{"formula": "Ga4P3N", "sg": "P-43m", "xc": "PET-MAD-S 1.6 (machine-learned potential)", "enthalpy of mixing ΔH_mix from the F-43m end members GaP and GaN [meV per atom]": 165.5}